{"formula": "Sc4RhAgGa2", "sg": "R-3m", "xc": "r2SCAN", "wavelength (dip in reflectance) [nm]": 460, "reflectance (dip in reflectance) [%]": 38}
{"formula": "BGaMo", "sg": "Cmcm", "xc": "r2SCAN", "wavelength (dip in reflectance) [nm]": 670, "reflectance (dip in reflectance) [%]": 43}
{"formula": "Al₃Ni₂Y", "sg": "P6/mmm", "xc": "r2SCAN", "wavelength (dip in reflectance) [nm]": 550, "reflectance (dip in reflectance) [%]": 44}
{"formula": "Ag₄LaY₃", "sg": "P4/mmm", "xc": "r2SCAN", "wavelength (dip in reflectance) [nm]": 500, "reflectance (dip in reflectance) [%]": 36}